Calculated properties

We ran PBEsol+DMFT on TiLi₂Ag₂S₄ (C2, No. 5) and found that its largest lasting moment of a d shell in the paramagnet is 0.041 μB and its largest instantaneous moment of a d shell is 1.514 μB.
When Ti₆C₃O₂ (C2/m, No. 12) is calculated with PBEsol+DMFT, the largest lasting moment of a d shell in the paramagnet is 0.057 μB, the largest instantaneous moment of a d shell is 1.535 μB and the mass enhancement of the quasiparticles is 1.156.
When NbNi2 (I4/mmm) is calculated with PBEsol+DMFT, the largest lasting moment of a d shell in the paramagnet is 0.109 μB, the largest instantaneous moment of a d shell is 1.746 μB and the mass enhancement of the quasiparticles is 1.244.
We ran PBEsol+DMFT on Al₃PtTi₂ (P6₃/mmc, No. 194) and found that its largest lasting moment of a d shell in the paramagnet is 0.457 μB, its largest instantaneous moment of a d shell is 1.692 μB and its mass enhancement of the quasiparticles is 1.352.
When the (110) surface plane of nickel monoboride (I4₁/amd, No. 141) (film 4.1 angstroms in thickness) is calculated with PBEsol+DMFT, the largest lasting moment of a d shell in the paramagnet is 0.045 μB, the largest instantaneous moment of a d shell is 1.068 μB and the mass enhancement of the quasiparticles is 1.195.
We ran PBEsol+DMFT on CrLaCl₂F₄ (I4/mmm, No. 139) (biaxially strained by +2% in the (001) plane) and found that its largest lasting moment of a d shell in the paramagnet is 2.960 μB and its largest instantaneous moment of a d shell is 3.064 μB.
We ran PBEsol+DMFT on Ti₆O (P3̄1m, No. 162) (+2% [0001] uniaxial strain) and found that its largest lasting moment of a d shell in the paramagnet is 0.127 μB, its largest instantaneous moment of a d shell is 1.651 μB and its mass enhancement of the quasiparticles is 1.257.
We ran PBEsol+DMFT on Ir₄Ru₃ (I4/mmm, No. 139) (in the Ni₃Ir₄ lattice) and found that its largest lasting moment of a d shell in the paramagnet is 0.106 μB, its largest instantaneous moment of a d shell is 1.554 μB and its mass enhancement of the quasiparticles is 1.090.
When GaPdSc (Pnma, No. 62) is calculated with PBEsol+DMFT, the largest lasting moment of a d shell in the paramagnet is 0.000 μB, the largest instantaneous moment of a d shell is 0.772 μB and the mass enhancement of the quasiparticles is 1.006.
When WMn2InB4 (Pmmm) is calculated with PBEsol+DMFT, the largest lasting moment of a d shell in the paramagnet is 1.044 μB, the largest instantaneous moment of a d shell is 2.144 μB and the mass enhancement of the quasiparticles is 2.398.
When CuBa₂O₃ (Immm, No. 71) (-1.2% [010] uniaxial strain) is calculated with PBEsol+DMFT, the largest lasting moment of a d shell in the paramagnet is 0.050 μB, the largest instantaneous moment of a d shell is 0.688 μB and the mass enhancement of the quasiparticles is 1.199.
When a Br substitutional on O (Br_O) in 2H-barium nickelate (2.78% Br-doped) is calculated with PBEsol+DMFT, the largest lasting moment of a d shell in the paramagnet is 0.455 μB and the largest instantaneous moment of a d shell is 1.238 μB.
We ran PBEsol+DMFT on RhScLiSb (F4̄3m, No. 216) and found that its largest lasting moment of a d shell in the paramagnet is 0.000 μB and its largest instantaneous moment of a d shell is 1.125 μB.
When a Ni substitutional on Mn (Ni_Mn) in manganese aluminum (Pm3̄m, No. 221) (1/16 substitution) is calculated with PBEsol+DMFT, the largest lasting moment of a d shell in the paramagnet is 2.732 μB and the largest instantaneous moment of a d shell is 3.069 μB.
When GdPd2In (Fm-3m) (+2% biaxial strain in the (001) plane) is calculated with PBEsol+DMFT, the largest lasting moment of a d shell in the paramagnet is 0.010 μB, the largest instantaneous moment of a d shell is 0.728 μB and the mass enhancement of the quasiparticles is 1.010.
We ran PBEsol+DMFT on WVS₂Te₂ (P3m1, No. 156) (in the NbWS₂Te₂ lattice) and found that its largest lasting moment of a d shell in the paramagnet is 0.699 μB, its largest instantaneous moment of a d shell is 1.944 μB and its mass enhancement of the quasiparticles is 1.614.
When CrOF₂ (C2/c, No. 15) is calculated with PBEsol+DMFT, the largest lasting moment of a d shell in the paramagnet is 1.942 μB and the largest instantaneous moment of a d shell is 2.340 μB.
When ordered Ti₀.₇₅Zr₀.₂₅C (P6̄m2, No. 187) (in the Hf₃ZrC₄ lattice) is calculated with PBEsol+DMFT, the largest lasting moment of a d shell in the paramagnet is 0.059 μB, the largest instantaneous moment of a d shell is 1.511 μB and the mass enhancement of the quasiparticles is 1.073.
When RhFe₃Hf₄ (Pmmm, No. 47) is calculated with PBEsol+DMFT, the largest lasting moment of a d shell in the paramagnet is 0.346 μB, the largest instantaneous moment of a d shell is 1.682 μB and the mass enhancement of the quasiparticles is 1.420.
When NiYO₂ (P4/mmm, No. 123) (in the LaNiO₂ lattice) is calculated with PBEsol+DMFT, the largest lasting moment of a d shell in the paramagnet is 0.780 μB and the largest instantaneous moment of a d shell is 1.081 μB.
We ran PBEsol+DMFT on AuNi₂Pd₉ (P4/mmm, No. 123) (at a pressure of 12 GPa) and found that its largest lasting moment of a d shell in the paramagnet is 0.784 μB and its largest instantaneous moment of a d shell is 1.051 μB.
When RhZrMg (Pnma, No. 62) is calculated with PBEsol+DMFT, the largest lasting moment of a d shell in the paramagnet is 0.000 μB, the largest instantaneous moment of a d shell is 1.169 μB and the mass enhancement of the quasiparticles is 1.026.
We ran PBEsol+DMFT on Ti2N (R-3m) and found that its largest lasting moment of a d shell in the paramagnet is 0.130 μB, its largest instantaneous moment of a d shell is 1.554 μB and its mass enhancement of the quasiparticles is 1.210.
We ran PBEsol+DMFT on Ni₄Pd₃Pt (I4/mmm, No. 139) (biaxially strained by +1.5% in the (001) plane) and found that its largest lasting moment of a d shell in the paramagnet is 0.508 μB, its largest instantaneous moment of a d shell is 1.061 μB and its mass enhancement of the quasiparticles is 2.156.